Simulation summary

formula	symmetry	system	functional	vibrational entropy S_vib at 300 K from SCPH with an r2SCAN+U-corrected potential [J/(mol K)]	SCPH anharmonicity parameter σ at T = 300 K with an r2SCAN+U-corrected interatomic potential and no zero-point fluctuations
Cu2VO3(AsO4)	Cc	temperature: 300	self-consistent phonons (a learned potential corrected by r2SCAN+U, on DFT's structure as the potential relaxed it when warm)	224	0.54